Computed values

With r²SCAN, we obtain for ThCr2Si2-type RbCo2Se2 (I4/mmm) a heat of formation of -0.6 eV per atom. Calculations on CdRhTe (F-43m) with SOGGA yield a heat of formation of -0.2 eV per atom.